r²SCAN+rVV10 gives Cu_{Zn} (next to 4 Se) in Zn4SSe3 in No. 115 (1 out of 16) a ΔE_sub of 1.70 eV.

r²SCAN predicts that Ir4Ga8B in I41/acd has a calculated Eg (with SOC) of 0.00 eV.

r²SCAN with HSE06 band edges gives a film of Ti5Si3 on Si (001), with segregated Li (remark: this method failed its lab check) an electron injection barrier of 0.29 eV and a hole injection barrier of 0.83 eV.

r²SCAN gives Na2Cu3Ge4O12 in P-1 an elastic stiffness constant C24 of 3.1 GPa, an elastic stiffness constant C25 of -3.9 GPa, an elastic stiffness constant C26 of 25.7 GPa, an elastic stiffness constant C34 of 16.2 GPa, an elastic stiffness constant C35 of -23.1 GPa and an elastic stiffness constant C36 of 10.0 GPa.